Calculated properties

1. EuB₂S₄ [P2₁/c]: r²SCAN m(Eu) 6.87 μB
2. In₂Ni₄Ti₄SbAs [I4̄]: HSE calculated minimum direct band gap 0.615 eV
3. RuAgF₆ [R3̄]: r²SCAN average vibrational frequency of the silver atoms 85 1/cm, average vibrational frequency of the ruthenium atoms 279 1/cm, average vibrational frequency of the fluorine atoms 303 1/cm
4. Al₄P₃As [I4̄2m], +2.4% uniaxial strain along [001], other dimensions held: GGA-PBEsol E_strain 4.475 meV atom⁻¹, σ_uniaxial (tensile > 0) 2.894 GPa
5. Ba3V2S8 [R-3m]: r2SCAN and r2SCAN+rVV10 (remark: has imaginary modes) ε_∞ 6.38, optical index n 2.53, birefringence Δn 0.155, sub-bandgap reflectance 0.187, electronic dipole polarizability 51.4 Å³ per formula unit, highest infrared-active longitudinal optical mode frequency 554 1/cm
6. Sr4PtN [C2/c]: r²SCAN shear modulus of elasticity 17.1 GPa, modulus of elasticity 44.1 GPa, Poisson ratio 0.29, volumetric mass density 5.13 g/cm3, B 33.5 GPa, A_U 0.74
7. DyAu2In [Fm-3m]: r²SCAN 5p-projected electron count per In site in the occupied bands 2.4, barycentre of the filled part of the In 5p band referenced to the Fermi energy -3.14 eV
8. YLaO₃ [P2₁/m]: r²SCAN electron Fröhlich coupling constant 2.49, binding energy of the electron polaron 156 meV, polaronic electron mass 1.1 m₀, average LO phonon energy 61 meV
9. Pt₃CuO₆ [Cmmm]: r2SCAN+U width of the hyperbolic frequency range 0.41 eV, average interband ε₂ between 800 and 2500 nm 1.3
10. BiSbOSe₂ [P4/nmm]: r2SCAN+rVV10 Bi-site V_zz -5.51 ×10²¹ V/m², Bi quadrupolar asymmetry parameter η_Q 0.00, Bi quadrupolar coupling magnitude 56.2 MHz, highest zero-field quadrupole resonance frequency of the Bi nuclei 9.36 MHz, Sb-site V_zz -12.1 ×10²¹ V/m², Sb quadrupolar asymmetry parameter η_Q 0.00
11. Gd3Ni8Sn4 [P63mc]: r²SCAN maximum local magnetic moment 7.14 μB, μ_0M_s 1.09 T, absolute DOS spin polarization at E_F 8 %, energy advantage of parallel spin alignment over the best alternative arrangement 10 meV per magnetic atom
12. MoGeAs [C2/m]: r²SCAN shear modulus of elasticity 102 GPa, modulus of elasticity 250 GPa, Poisson ratio 0.22, volumetric mass density 8.00 g/cm3, B 149 GPa, A_U 0.37
13. In₂CdS₄ [I4̄2m]: HLE17 calculated bandgap energy 2.10 eV; vs experiment: In2CdS4 (Fd-3m): band gap = 2.28 eV (300 K, indirect, absorption)
14. wurtzite ZnS, Hf dopant on a Zn site, 1 in 18: r²SCAN unit-cell edge length a 3.836 Å, cell parameter along the c axis 6.275 Å, average of the 4 shortest interatomic distances from the doping site 2.479 Å, change in average atomic volume 2.061 %
15. NpSe3 [P21/m]: r2SCAN+rVV10 elastic modulus c46 0.9 GPa
16. RhMo₅Nb₆ [Immm]: r²SCAN real part ε_1 of the complex permittivity for 633 nm light -11, imaginary permittivity ε″ at 633 nm 32
17. Ag₂Mg₅La₃ [P4/mbm]: r²SCAN heat of formation -0.20 eV/atom
18. monoclinic Bi₂Te₄O₁₁ (011) surface, outermost layer O, subsurface BiTeO, O and TeO, from the bulk band edges: r²SCAN surface ionization potential (IP) 5.81 eV
19. HfNiAl4 [Cmcm]: r²SCAN free-carrier plasma energy without interband screening 3.37 eV, minimum Drude plasma frequency over polarization directions 3.25 eV, lowest volume plasmon energy E_p 16.94 eV, α_s (opaque sample) 39 %, fraction of daylight transmitted by a 10-nm-thick film 14 %, width of the hyperbolic frequency range 0.00 eV
20. AlAuAg₂F₆ [C2/m], hole carriers: r2SCAN+SOC S (300 K, doping 1e+18 cm⁻³) 755 uV/K, S (300 K, doping 1e+19 cm⁻³) 557 uV/K, S (300 K, doping 1e+20 cm⁻³) 361 uV/K, S (300 K, doping 1e+21 cm⁻³) 182 uV/K
21. tetragonal Na₃SbS₄: r2SCAN+rVV10 total magnetic moment per atom 0.00 Bohr magnetons per atom
22. post-perovskite PtCaO₃, temperature: 300: r²SCAN r2SCAN BTE lattice thermal conductivity along c at 300 K 21.91 W/m-K, r2SCAN-calculated κ_ph/CLTE at T = 300 K 3.60 MW/m
23. Mn₆VTi₂Hf₂Si [P3̄m1], double counting: fixed, bands: pbesol, kelvin: 600: PBEsol+DMFT at 600 K with a fixed double counting, paramagnetic DMFT bandgap E_g in the PM phase 0.0 eV, DMFT mass renormalization 1.95, linear specific-heat coefficient γ (DMFT, per f.u.) 69.4 mJ/(mol K²), largest long-lived local moment along one axis in paramagnetic DMFT 0.97 μB, highest DMFT-calculated instantaneous local moment along the quantization axis 2.28 μB
24. Sc₃C₄ (100) surface [P4/mnc], outermost layer Sc (out of Sc₃C₃), subsurface C (out of ScC₃), 2 Sc, ScC₂ (out of ScC₃), 2 C, Sc₂C₃ (out of Sc₃C₃), Sc₃C₄ and Sc₃C₃: r²SCAN half the trace of the surface stress tensor (tensile positive) 0.0 N/m